Calculated properties

Compound & Symmetry & System & Functional & Result \\
\hline
YInI4 & C2/m & - & DFT (LDA) & formation energy -1.49 eV/atom \\
MgIn2(BO3)2 & P-1 & at 600 K & DFT (r2SCAN) & median phonon group velocity (heat-carrying modes, minimum-κ direction) 1.5 km/s; κ-weighted median phonon lifetime for transport along the least conductive direction 3.6 ps \\